When KBi$_{2}$Cl$_{7}$ (P1, No. 1) is calculated with HSE06, the calculated minimum vertical gap between the valence and conduction bands is 3.86 eV.

When KY2SbTe2 (P-3m1) is calculated with HSE06, the calculated minimum vertical gap between the valence and conduction bands is 2.04 eV.

When VReCl6 (P-31m) is calculated with r2SCANh, the calculated minimum vertical gap between the valence and conduction bands is 1.31 eV and the mass density is 3.56 g/cm³.

When Cs$_{2}$ThO$_{3}$ (P6$_{3}$/mcm, No. 193) is calculated with HSE06, the calculated minimum vertical gap between the valence and conduction bands is 4.01 eV.

We ran r2SCAN on Cu$_{2}$FeGaS$_{4}$ (P222$_{1}$, No. 17) and found that its calculated minimum vertical gap between the valence and conduction bands is 0.62 eV.

When NbOF$_{3}$ (Cmcm, No. 63) is calculated with HSE06, the calculated minimum vertical gap between the valence and conduction bands is 4.04 eV.

We ran HSE06 on Ca2BiVO6 (Cmc21) and found that its calculated minimum vertical gap between the valence and conduction bands is 4.13 eV.

When LiCaBi (Pnma, No. 62) is calculated with HSE06, the calculated minimum vertical gap between the valence and conduction bands is 1.08 eV, the mass density is 5.45 g/cm³ and the energy above the convex hull of competing phases is -90 meV per atom.